Simulation summary

Compound	Space group	Functional	Result
MoNi5Zn4	P4/mmm	r²SCAN	imaginary part of the interband dielectric function at 3 eV 11; imaginary part of the interband dielectric function at 5 eV 8.3
ruthenia	Pbcn	r²SCAN	imaginary part of the interband dielectric function at 3 eV 4.8; imaginary part of the interband dielectric function at 5 eV 5.5
Mg4Sn3Zn	P4/mmm	r²SCAN	imaginary part of the interband dielectric function at 3 eV 8.0; imaginary part of the interband dielectric function at 5 eV 3.1
MoRu4Sc3	P4/mmm	r²SCAN	imaginary part of the interband dielectric function at 0.5 eV 70; imaginary part of the interband dielectric function at 0.75 eV 26; imaginary part of the interband dielectric function at 1 eV 24; imaginary part of the interband dielectric function at 1.25 eV 28; imaginary part of the interband dielectric function at 1.5 eV 35; imaginary part of the interband dielectric function at 2 eV 24
Ni6SbSn	P4/mmm	r²SCAN	imaginary part of the interband dielectric function at 3 eV 8.6; imaginary part of the interband dielectric function at 5 eV 9.1
GaPt2Sr	R-3m	r²SCAN	imaginary part of the interband dielectric function at 3 eV 9.2; imaginary part of the interband dielectric function at 5 eV 5.4
AgSn2Sr2	C2/m	r²SCAN	imaginary part of the interband dielectric function at 3 eV 12; imaginary part of the interband dielectric function at 5 eV 5.1
NbAuAl	P-6m2	r²SCAN	imaginary part of the interband dielectric function at 0.5 eV 25; imaginary part of the interband dielectric function at 0.75 eV 33; imaginary part of the interband dielectric function at 1 eV 38; imaginary part of the interband dielectric function at 1.25 eV 33; imaginary part of the interband dielectric function at 1.5 eV 25; imaginary part of the interband dielectric function at 2 eV 23
Au2Pt2Y5	Cmce	r²SCAN	imaginary part of the interband dielectric function at 0.5 eV 81; imaginary part of the interband dielectric function at 0.75 eV 56; imaginary part of the interband dielectric function at 1 eV 37; imaginary part of the interband dielectric function at 1.25 eV 30; imaginary part of the interband dielectric function at 1.5 eV 23; imaginary part of the interband dielectric function at 2 eV 17
GeMg2Pd5Si2	P4/mbm	r²SCAN	imaginary part of the interband dielectric function at 0.5 eV 109; imaginary part of the interband dielectric function at 0.75 eV 57; imaginary part of the interband dielectric function at 1 eV 50; imaginary part of the interband dielectric function at 1.25 eV 35; imaginary part of the interband dielectric function at 1.5 eV 23; imaginary part of the interband dielectric function at 2 eV 13
NiO12Sb3Sr4	Im-3m	r²SCAN+U	imaginary part of the interband dielectric function at 3 eV 0.22; imaginary part of the interband dielectric function at 5 eV 1.4
CGe2La3Y	Immm	r²SCAN	imaginary part of the interband dielectric function at 0.5 eV 26; imaginary part of the interband dielectric function at 0.75 eV 21; imaginary part of the interband dielectric function at 1 eV 18; imaginary part of the interband dielectric function at 1.25 eV 19; imaginary part of the interband dielectric function at 1.5 eV 17; imaginary part of the interband dielectric function at 2 eV 13
Ge2ScZr2	P4/mbm	r²SCAN	imaginary part of the interband dielectric function at 0.5 eV 43; imaginary part of the interband dielectric function at 0.75 eV 34; imaginary part of the interband dielectric function at 1 eV 33; imaginary part of the interband dielectric function at 1.25 eV 25; imaginary part of the interband dielectric function at 1.5 eV 17; imaginary part of the interband dielectric function at 2 eV 17
Ga2InNi	Cmcm	r²SCAN	imaginary part of the interband dielectric function at 3 eV 20; imaginary part of the interband dielectric function at 5 eV 6.1
BiSi2Ti5	I4/mcm	r²SCAN	imaginary part of the interband dielectric function at 0.5 eV 67; imaginary part of the interband dielectric function at 0.75 eV 37; imaginary part of the interband dielectric function at 1 eV 25; imaginary part of the interband dielectric function at 1.25 eV 23; imaginary part of the interband dielectric function at 1.5 eV 20; imaginary part of the interband dielectric function at 2 eV 18
Au6Ba2CuSi	R-3m	r²SCAN	imaginary part of the interband dielectric function at 0.5 eV 43; imaginary part of the interband dielectric function at 0.75 eV 31; imaginary part of the interband dielectric function at 1 eV 26; imaginary part of the interband dielectric function at 1.25 eV 20; imaginary part of the interband dielectric function at 1.5 eV 17; imaginary part of the interband dielectric function at 2 eV 11
Mg2Rh5B4	Fmmm	r²SCAN	imaginary part of the interband dielectric function at 0.5 eV 23; imaginary part of the interband dielectric function at 0.75 eV 27; imaginary part of the interband dielectric function at 1 eV 26; imaginary part of the interband dielectric function at 1.25 eV 28; imaginary part of the interband dielectric function at 1.5 eV 24; imaginary part of the interband dielectric function at 2 eV 16
AlCa2Ir3Si4	P-4m2	r²SCAN	imaginary part of the interband dielectric function at 3 eV 9.3; imaginary part of the interband dielectric function at 5 eV 6.5
Al4BaRh	Pmma	r²SCAN	imaginary part of the interband dielectric function at 0.5 eV 36; imaginary part of the interband dielectric function at 0.75 eV 21; imaginary part of the interband dielectric function at 1 eV 20; imaginary part of the interband dielectric function at 1.25 eV 22; imaginary part of the interband dielectric function at 1.5 eV 25; imaginary part of the interband dielectric function at 2 eV 16
Ag4CaIn6	I-42m	r²SCAN	imaginary part of the interband dielectric function at 3 eV 8.4; imaginary part of the interband dielectric function at 5 eV 2.4
BiH3Pu3	Pm-3n	r²SCAN	imaginary part of the interband dielectric function at 3 eV 11; imaginary part of the interband dielectric function at 5 eV 8.7
Nb2RuZn3	P6_3/mmc	r²SCAN	imaginary part of the interband dielectric function at 3 eV 18; imaginary part of the interband dielectric function at 5 eV 6.3
GaSi3W2	P4mm	r²SCAN	imaginary part of the interband dielectric function at 3 eV 20; imaginary part of the interband dielectric function at 5 eV 22
Co2SiV	P4/mmm	r²SCAN	imaginary part of the interband dielectric function at 3 eV 22; imaginary part of the interband dielectric function at 5 eV 7.9
NbPd7	I4/mmm	r²SCAN	imaginary part of the interband dielectric function at 0.5 eV 47; imaginary part of the interband dielectric function at 0.75 eV 57; imaginary part of the interband dielectric function at 1 eV 61; imaginary part of the interband dielectric function at 1.25 eV 65; imaginary part of the interband dielectric function at 1.5 eV 53; imaginary part of the interband dielectric function at 2 eV 31
Ca3Mg3Zn8	Immm	r²SCAN	imaginary part of the interband dielectric function at 3 eV 7.6; imaginary part of the interband dielectric function at 5 eV 3.6
B2 AgCd	-	r²SCAN	imaginary part of the interband dielectric function at 0.5 eV 1.2; imaginary part of the interband dielectric function at 0.75 eV 0.34; imaginary part of the interband dielectric function at 1 eV 0.14; imaginary part of the interband dielectric function at 1.25 eV 0.07; imaginary part of the interband dielectric function at 1.5 eV 0.08; imaginary part of the interband dielectric function at 2 eV 9.0
Co7Hf4Si6	Im-3m	r²SCAN	imaginary part of the interband dielectric function at 0.5 eV 2.2; imaginary part of the interband dielectric function at 0.75 eV 2.3; imaginary part of the interband dielectric function at 1 eV 25; imaginary part of the interband dielectric function at 1.25 eV 22; imaginary part of the interband dielectric function at 1.5 eV 40; imaginary part of the interband dielectric function at 2 eV 28
Nb6Si5	Ibam	r²SCAN	imaginary part of the interband dielectric function at 3 eV 18; imaginary part of the interband dielectric function at 5 eV 11
O6SbScYb2	P2_1/c	r²SCAN	imaginary part of the interband dielectric function at 0.5 eV 19; imaginary part of the interband dielectric function at 0.75 eV 8.6; imaginary part of the interband dielectric function at 1 eV 1.8; imaginary part of the interband dielectric function at 1.25 eV 0.22; imaginary part of the interband dielectric function at 1.5 eV 1.5; imaginary part of the interband dielectric function at 2 eV 2.8
Hf2NiS4	Fd-3m	r²SCAN	imaginary part of the interband dielectric function at 0.5 eV 17; imaginary part of the interband dielectric function at 0.75 eV 18; imaginary part of the interband dielectric function at 1 eV 22; imaginary part of the interband dielectric function at 1.25 eV 26; imaginary part of the interband dielectric function at 1.5 eV 20; imaginary part of the interband dielectric function at 2 eV 8.0
Mg3PdSc4	P4/mmm	r²SCAN	imaginary part of the interband dielectric function at 3 eV 7.4; imaginary part of the interband dielectric function at 5 eV 8.3